DFT results

V4WMn3 (P4/mmm) was studied in DFT-r2SCAN (remark: metallic, and in good metals electrons carry most of the heat), where its bulk over shear modulus equals 1.20, its longitudinal sound speed equals 5.41 km/s, its transverse sound speed equals 3.40 km/s, its mean sound speed equals 3.74 km/s, its Debye temperature equals 467 K and its minimum lattice thermal conductivity equals 1.2 W/(m K).
Magnéli phase V4O7 was studied in r2SCAN+U, where its bulk modulus equals 217 GPa.
Within PBEsol, harmonic, on the crystal relaxed again in that, rhombohedral CrBr3 is found to have a highest phonon at Γ with LO-TO splitting of 307 cm⁻¹.
Within DFT-r2SCAN, Ca1 Pd7 (Fm-3m, #225) is found to have an interband ε2 (3 eV) of 9.6 and an interband ε2 (5 eV) of 4.9.
Within r2SCAN shifted to the HSE06 gap, K3 Na1 O6 Pt2 (C2/m, #12) is found to have a refractive index at long wavelengths of 2.17, an electronic permittivity of 4.71, a refractive index at 589 nm of 2.27, a birefringence at long wavelengths of 0.233, a birefringence at 589 nm of 0.285 and a Abbe number of 14.
Within r2SCAN+rVV10, Cd4 S2 Se1 Te1 (I-42m, #121) (at T = 300 K) is found to have a frequency below which heat is carried in 100 nm grains (50%) of 36 cm-1 and a frequency below which heat is carried in 100 nm grains (90%) of 96 cm-1.
Within DFT-HSE06, Fe9 Se10 (P-1, #2) is found to have a calculated band gap of 0.00 eV.
Cs2CuCdBr6 (I4/mmm) was studied in r2SCAN+U+rVV10, where its electrons per atom (filled shells, Cs 5p) equals 6.0, its band centre from the valence band top (filled shells, Cs 5p) equals -6.73 eV, its electrons per atom (filled shells, Cu 3d) equals 9.5, its band centre from the valence band top (filled shells, Cu 3d) equals -3.42 eV, its electrons per atom (filled shells, Cd 4d) equals 10 and its band centre from the valence band top (filled shells, Cd 4d) equals -7.73 eV.
Fe3Si (Pm-3n) was studied in DFT-r2SCAN, where its mean surface energy of the equilibrium shape equals 2.12 J/m², its flatness of the equilibrium shape equals 1, its elongation of the equilibrium shape equals 1, its sphericity of the equilibrium shape equals 0.97 and its formation energy of a 5 nm particle equals -0.028 eV per atom.
Within r2SCAN+U, Cl2 Co1 O2 Sr2 (I4/mmm, #139) is found to have an energy above hull of 0.0 meV/atom and a density of 4.47 g/cm³.
Within DFT-r2SCAN, a neutral silicon vacancy (V_Si) in Au3 Ba1 Si1 (R3, #146) (pure-element reservoirs, 35-atom supercell) (remark: doubtful: it includes the strain energy of another functional's geometry) is found to have a formation energy of 1.34 eV.
Cr4 F9 O3 (P1, #1) was studied in r2SCAN+U, where its electron density of states mass equals 5.4 m_e, its effective density of conduction states at 300 K equals 3.2e+20 per cm³, its distance to the next conduction band of its spin equals 0.32 eV, its distance to the conduction bottom of the other spin equals 1.53 eV, its hole mass equals 7.4 m_e and its hole density of states mass equals 7.6 m_e.
Cu2 Ni1 O5 W1 (C2/m, #12) was studied in r2SCAN+U, where its density equals 6.52 g/cm³ and its energy above competing phases equals 119 meV/atom.
A thin film exposing the (001) face of Al1 W1 (around 12 Å thick, {100} surface in the parent cubic setting, substitutional Pt on the outermost Al sites) was studied in mTASK, where its density of states within about 0.2 eV of the Fermi level equals 0.630 states/eV per atom.
Within PBEsol+D3, the C1 Si1 (010) surface (Amm2, #38) (9.4 Å thick layer) (remark: doubtful: it includes the strain energy of another functional's geometry) is found to have a surface energy of 2.73 J/m2. In the lab, C1 Si1 (hexagonal, P63mc) shows a mean surface energy of 3 J/m².
Ga1 Ni2 Y2 (Immm, #71) was studied in DFT-PBEsol, where its density of states within about 0.2 eV of the Fermi level equals 0.713 states/eV per atom.
Within CAM-B3LYP, Ba1 O1 S1 Zn1 (Cmcm, #63) (structure relaxed at the r²SCAN level) is found to have a calculated least direct gap of 6.61 eV.
Ho3 O3 Sb1 (C2/m, #12) was studied in DFT-r2SCAN, where its field gradient Vzz (Sb) equals 3.83 ×10²¹ V/m², its field gradient's asymmetry (Sb) equals 0.27, its quadrupole coupling size (Sb) equals 50.3 MHz and its highest NQR line (Sb) equals 14.9 MHz.
Rh1 V3 (Cmcm, #63) was studied in DFT-r2SCAN, where its unscreened plasma energy of free electrons equals 3.81 eV, its least unscreened plasma energy over polarisations equals 3.56 eV, its lowest plasmon equals 10.34 eV, its plasmonic quality −ε1/ε2 at 633 nm equals 0.30, its sunlight absorbed by an opaque piece equals 32 % and its daylight through a 10 nm film equals 14 %.
Within r2SCAN+rVV10, C26H28N6O4S2 (P-1, #2) is found to have an energy above hull of 217 meV/atom, a cohesive energy of 4.87 eV/atom and a density of 1.51 g/cm³.
Within DFT-r2SCAN, Co1 Li7 N4 (P42/nmc, #137) is found to have a volume of 8.8 Å³/atom.
Within DFT-r2SCAN, IrAg2Sn8 (P-1) is found to have a plasma frequency of 3.66 eV, a rms Fermi velocity of 5.76 ×10⁵ m/s, a resistivity times mean free path of 22.7 ×10⁻¹⁶ Ω m², a lowest plasma frequency of 2.94 eV, a highest plasma frequency of 4.26 eV and a resistivity times mean free path along best axis of 17.5 ×10⁻¹⁶ Ω m².
Bi1 O3 Sr1 (P21/c, #14) (temperature: 300) was studied in Boltzmann equation in PBEsol, where its mean lattice thermal conductivity at 300 K by the Boltzmann equation in PBEsol equals 1.78 W/(m K), its lattice thermal conductivity in its worst direction at 300 K by the Boltzmann equation in PBEsol equals 1.72 W/(m K), its ratio of the best direction's lattice thermal conductivity to the worst's at 300 K by the Boltzmann equation in PBEsol equals 1.08, its mean width of the phonons, as a share of their frequency, at 300 K by the Boltzmann equation in PBEsol equals 6.30 % and its share of the lattice thermal conductivity that is tunnelling between modes at 300 K by the Boltzmann equation in PBEsol equals 29.42 %.
Interstitial Ti in Ruddlesden–Popper Sr3Ti2O7 (I4/mmm) was studied in DD-RSH-CAM, where its transition level above valence band (+1/0) equals 4.66 eV and its transition level below conduction band (+1/0) equals 0.00 eV.
Within r2SCAN+U and HSE06, Ag3 Co1 F6 (P21/c, #14) is found to have a static dielectric constant of 9.0.
Within DFT-r2SCAN, Ag2 Hf1 Ir1 O5 (C2/m, #12) is found to have a formation energy of -1.57 eV/atom.
Ca1 O6 Si2 V1 (C2/c, #15) was studied in r2SCAN+U, where its mean phonon frequency (Ca) equals 209 cm-1, its mean phonon frequency (V) equals 266 cm-1, its mean phonon frequency (Si) equals 586 cm-1 and its mean phonon frequency (O) equals 508 cm-1.
A barium substitutional on rubidium (Ba_Rb) in Ag1 Nb1 Rb2 S4 (Fddd, #70) was studied in DD-RSH-CAM (remark: further charges may be stable), where its transition level above valence band (+1/0) equals 3.12 eV and its transition level below conduction band (+1/0) equals 1.10 eV.
Within r2SCAN+rVV10, Ga1 In1 Mg1 Se4 (I-4, #82) is found to have an electrons per atom (filled shells, In 5s) of 1.0, a band centre from the valence band top (filled shells, In 5s) of -5.58 eV, an electrons per atom (filled shells, In 5p) of 1.6, an electrons per atom (filled shells, Ga 4s) of 1.0, a band centre from the valence band top (filled shells, Ga 4s) of -6.75 eV and an electrons per atom (filled shells, Ga 4p) of 1.8.
Within DFT-r2SCAN, Y5ZrPt6 (Immm) is found to have a permittivity at 633 nm (ε1) of -3.0 and a permittivity at 633 nm (ε2) of 12.
Within DFT-r2SCAN, Al2 Ge1 Mn1 (Cmcm, #63) is found to have a largest atomic moment of 1.91 μB, a magnetisation of 0.00 T, a size of the spin polarisation at Fermi level of 0.00 % and a lead of parallel spins over the best other order of -146 meV per magnetic atom.
GeOF2 (Cc) was studied in DFT-HSE06, where its net magnetic moment equals 0.00 μB/atom.